amorphous Zn46In34Zr20 oxide / r²SCAN with HSE06's shift (remark: a learned potential made the glass) / refractive index at 633 nm 2.078
amorphous B:H (59 at.% B and 41 at.% H, 1.820 g/cc) / r²SCAN with HSE06's shift (remark: a learned potential made the glass; this method failed a lab check: refractive index) / refractive index at 633 nm 2.708
amorphous Sn–Al–Ga–O (14.5 at.% Sn, 11.5 at.% Al, 11.1 at.% Ga and 62.9 at.% O) / r²SCAN with HSE06's shift (remark: a learned potential made the glass) / refractive index at 633 nm 1.891
amorphous SiNOH (atomic ratio Si:N:O:H = 63:19:8:10, 2.493 g/cc) / r²SCAN with HSE06's shift (remark: a learned potential made the glass; this method failed a lab check: refractive index) / refractive index at 633 nm 3.282
amorphous In88Mg12 oxide / r²SCAN with HSE06's shift (remark: a learned potential made the glass) / refractive index at 633 nm 2.117
amorphous Sn23.3Ga6.4In5.7O64.7 / r²SCAN with HSE06's shift (remark: a learned potential made the glass) / refractive index at 633 nm 2.076
amorphous SiC0.25N0.833 (2.466 g/cc) / r²SCAN with HSE06's shift (remark: a learned potential made the glass; this method failed a lab check: refractive index) / refractive index at 633 nm 2.370
amorphous In70Zn16Si14 oxide / r²SCAN with HSE06's shift (remark: a learned potential made the glass) / refractive index at 633 nm 2.017
amorphous Sn–Al–In–O (18.2 at.% Sn, 11.3 at.% Al, 6.9 at.% In and 63.6 at.% O) / r²SCAN with HSE06's shift (remark: a learned potential made the glass) / refractive index at 633 nm 1.971
amorphous Sn55Ga28Zn17 oxide / r²SCAN with HSE06's shift (remark: a learned potential made the glass) / refractive index at 633 nm 2.024
amorphous Si46C44N10 at 2.823 g/cm³ / r²SCAN with HSE06's shift (remark: a learned potential made the glass; this method failed a lab check: refractive index) / refractive index at 633 nm 2.662